Mg3Au2Ga3 [No. 63] by r2SCAN => imaginary part of the interband dielectric function at 0.5 eV 130, imaginary part of the interband dielectric function at 0.75 eV 65, imaginary part of the interband dielectric function at 1 eV 42, imaginary part of the interband dielectric function at 1.25 eV 32, imaginary part of the interband dielectric function at 1.5 eV 28, imaginary part of the interband dielectric function at 2 eV 18
CaCrCuAs2 [I-4m2] by r2SCAN => imaginary part of the interband dielectric function at 3 eV 8.5, imaginary part of the interband dielectric function at 5 eV 6.7
Ca5In4Ga [No. 123] by r2SCAN => imaginary part of the interband dielectric function at 3 eV 8.4, imaginary part of the interband dielectric function at 5 eV 5.1